First-principles data

formula; space group; case; method; result
(111) CaRu2Al10 surface; Cmcm; terminated by CaAl over Al; r2SCAN meta-GGA; workfunction 3.7 eV
(311) half-Heusler LiAlSi surface; -; terminated by a half-occupied layer of Si over Al, from the bulk band edges; r2SCAN meta-GGA; surface electron affinity (EA) 3.8 eV